Li5NCl2 (R-3m) by PBEsol -> ε(0) 10.1